First-principles data

r2SCAN+U run on MnCmO3 (Pnma, orthorhombic) finished: mean electron effective mass = 1.30 m_e
r2SCAN+rVV10 run on Rb2Ag2USe4 (rubidium silver uranium selenide) (C2/m, monoclinic) finished: mean electron effective mass = 8.40 m_e
HSE06 hybrid DFT run on Li2Ga2Se3Te (C2, monoclinic) finished: mean electron effective mass = 0.26 m_e
AM05 run on Sr2CdPBi (Cmc2_1, orthorhombic) (remark: doubtful: the gap is so narrow that the bands may be inverted) finished: mean electron effective mass = 0.06 m_e
r2SCAN meta-GGA run on ZnSiO3 (R3c, rhombohedral) finished: mean electron effective mass = 0.34 m_e
r2SCAN+U run on MnGaBr2F (P4/mmm, tetragonal) finished: mean electron effective mass = 0.31 m_e
r2SCAN meta-GGA run on Ba2SrHf2O7 (barium strontium hafnium oxide) (I4/mmm, tetragonal) finished: mean electron effective mass = 1.20 m_e
HSE06 hybrid DFT run on CsRb3S2 (P-4m2) finished: mean electron effective mass = 0.36 m_e
r2SCAN meta-GGA run on Na2Zn2TeO6 (C2/m, monoclinic) finished: mean electron effective mass = 0.41 m_e
r2SCAN+rVV10 run on YScSe3 (yttrium scandium selenide) (Imm2, orthorhombic) finished: mean electron effective mass = 0.48 m_e
mBJ run on Pb3ZrTiSnO9 (Cm, monoclinic), -1.5% (010) biaxial strain, out-of-plane dimension fixed (remark: doubtful) finished: mean electron effective mass = 2.07 m_e
HSE06 hybrid DFT run on NaSrRhF6 (sodium strontium rhodium fluoride) (P312, trigonal) (remark: doubtful) finished: mean electron effective mass = 4.14 m_e
r2SCAN meta-GGA run on Cs2LiIr(CN)6 (Fm-3m, cubic) finished: mean electron effective mass = 3.20 m_e
r2SCAN+rVV10 run on SeF (P1) finished: mean electron effective mass = 0.46 m_e
r2SCAN meta-GGA run on K2ZrTiO6 (potassium zirconium titanium oxide) (Cm, monoclinic) finished: mean electron effective mass = 1.67 m_e
r2SCAN meta-GGA run on LaSeF (P6_3/mmc, hexagonal) finished: mean electron effective mass = 0.48 m_e